Calculated properties

According to PBEsol+SOC, FeNi2B (Pnma) has a total magnetic moment of 2.73 μB per formula unit.
At the r²SCAN+rVV10 level, PbSe2 (P-3m1) shows a total magnetic moment of 0.00 μB per formula unit.